First-principles data

r²SCAN run on ThMnNi₄ [Cmmm, No. 65], (110) surface (remark: on the Ni side of (110), next to Mn and Ni) finished: final-state energy for N₂ dissociation onto adjacent sites (r2SCAN) = -1.11 eV